Calculated properties

Ru11TcO47Br [P1] by optB86b-vdW → unit cell volume 968.4 Å³, number of formula units Z 1
Ni15RhGe4 [P4/mmm] by r2SCAN → conventional cell volume (Z = 1) 223.0 Å³
SrAsH [R3m] by r2SCAN-L → conventional cell volume (hexagonal axes, Z = 3) 199.4 Å³, volume per atom 22.15 Å³
YNi2 [Fd-3m] by PBEsol → unit cell volume (24 atoms) 353.1 Å³